## MgGa2V3O8 [C2/m]
r²SCAN+U results
energy above the ground-state hull: 1 meV per atom
total DOS at the Fermi energy: 0.03 per eV per atom
bare Sommerfeld coefficient: 1.0 mJ/(mol K²)
mass per unit volume: 5.07 g/cm3

## BaPd4Ge [C2/m]
r²SCAN results
energy above the ground-state hull: 78 meV per atom
crystal binding energy relative to isolated atoms: 4.23 eV atom⁻¹
total DOS at the Fermi energy: 0.48 per eV per atom
bare Sommerfeld coefficient: 6.72 mJ/(mol K²)
mass per unit volume: 8.84 g/cm3

## hexagonal In2RhZr6 [No. 189]
r²SCAN results
energy above the ground-state hull: 19 meV per atom
crystal binding energy relative to isolated atoms: 5.36 eV atom⁻¹
total DOS at the Fermi energy: 1.00 per eV per atom
bare Sommerfeld coefficient: 21.24 mJ/(mol K²)
mass per unit volume: 7.37 g/cm3

## Y4Ru2Pt [R-3m]
r²SCAN results
energy above the ground-state hull: 67 meV per atom
crystal binding energy relative to isolated atoms: 5.52 eV atom⁻¹
total DOS at the Fermi energy: 0.46 per eV per atom
bare Sommerfeld coefficient: 7.49 mJ/(mol K²)
mass per unit volume: 7.95 g/cm3
ΔEf with SOC: -0.550 eV atom⁻¹

## hexagonal ReU2Si3 [No. 194]
r²SCAN results
energy above the ground-state hull: 33 meV per atom
crystal binding energy relative to isolated atoms: 5.83 eV atom⁻¹
total DOS at the Fermi energy: 1.05 per eV per atom
bare Sommerfeld coefficient: 14.88 mJ/(mol K²)
mass per unit volume: 12.35 g/cm3
ΔEf with SOC: -0.432 eV atom⁻¹

## hexagonal LaLiGe [No. 189]
r²SCAN results
energy above the ground-state hull: 0.0 meV per atom
crystal binding energy relative to isolated atoms: 3.91 eV atom⁻¹
total DOS at the Fermi energy: 0.017 per eV per atom
bare Sommerfeld coefficient: 0.12 mJ/(mol K²)
mass per unit volume: 5.06 g/cm3

## tetragonal PdCoTiZr [No. 99]
r²SCAN results
energy above the ground-state hull: 87 meV per atom
crystal binding energy relative to isolated atoms: 5.26 eV atom⁻¹
total DOS at the Fermi energy: 0.58 per eV per atom
bare Sommerfeld coefficient: 5.48 mJ/(mol K²)
mass per unit volume: 8.00 g/cm3

## Y2RhGeSi [C2/m]
r²SCAN results
energy above the ground-state hull: 89 meV per atom
crystal binding energy relative to isolated atoms: 5.45 eV atom⁻¹
total DOS at the Fermi energy: 0.41 per eV per atom
bare Sommerfeld coefficient: 4.80 mJ/(mol K²)
mass per unit volume: 6.24 g/cm3

## tetragonal PdRh2Sc3 [No. 123]
r²SCAN results
energy above the ground-state hull: 6 meV per atom
crystal binding energy relative to isolated atoms: 5.52 eV atom⁻¹
total DOS at the Fermi energy: 0.41 per eV per atom
bare Sommerfeld coefficient: 5.76 mJ/(mol K²)
mass per unit volume: 7.28 g/cm3

## rhombohedral Ga3CuSc4 [No. 166]
r²SCAN results
energy above the ground-state hull: 48 meV per atom
crystal binding energy relative to isolated atoms: 4.13 eV atom⁻¹
total DOS at the Fermi energy: 0.68 per eV per atom
bare Sommerfeld coefficient: 12.88 mJ/(mol K²)
mass per unit volume: 5.14 g/cm3

## tetragonal InPd2O4 [No. 88]
r²SCAN results
energy above the ground-state hull: 32 meV per atom
crystal binding energy relative to isolated atoms: 4.15 eV atom⁻¹
total DOS at the Fermi energy: 0.19 per eV per atom
bare Sommerfeld coefficient: 3.15 mJ/(mol K²)
mass per unit volume: 8.19 g/cm3

## SrGa2Al2 [I4/mmm]
r²SCAN results
energy above the ground-state hull: 0.0 meV per atom
crystal binding energy relative to isolated atoms: 3.37 eV atom⁻¹
total DOS at the Fermi energy: 0.27 per eV per atom
bare Sommerfeld coefficient: 3.20 mJ/(mol K²)
mass per unit volume: 4.46 g/cm3

## tetragonal Ti4BTe2 [No. 87]
r²SCAN results
energy above the ground-state hull: 51 meV per atom
crystal binding energy relative to isolated atoms: 4.92 eV atom⁻¹
total DOS at the Fermi energy: 0.31 per eV per atom
bare Sommerfeld coefficient: 5.04 mJ/(mol K²)
mass per unit volume: 6.10 g/cm3
ΔEf with SOC: -0.704 eV atom⁻¹

## Ba2Ir12Si7 [P-6]
r²SCAN results
energy above the ground-state hull: 72 meV per atom
crystal binding energy relative to isolated atoms: 6.45 eV atom⁻¹
total DOS at the Fermi energy: 0.42 per eV per atom
bare Sommerfeld coefficient: 21.0 mJ/(mol K²)
mass per unit volume: 14 g/cm3
ΔEf with SOC: -0.603 eV atom⁻¹

## Pt2TiSn [Cmcm]
r²SCAN results
energy above the ground-state hull: 109 meV per atom
crystal binding energy relative to isolated atoms: 5.59 eV atom⁻¹
total DOS at the Fermi energy: 0.47 per eV per atom
bare Sommerfeld coefficient: 4.40 mJ/(mol K²)
mass per unit volume: 13.19 g/cm3
ΔEf with SOC: -0.741 eV atom⁻¹

## tetragonal Cu2LaGeSi [No. 107]
r²SCAN results
energy above the ground-state hull: 0.0 meV per atom
crystal binding energy relative to isolated atoms: 4.66 eV atom⁻¹
total DOS at the Fermi energy: 0.29 per eV per atom
bare Sommerfeld coefficient: 3.40 mJ/(mol K²)
mass per unit volume: 6.94 g/cm3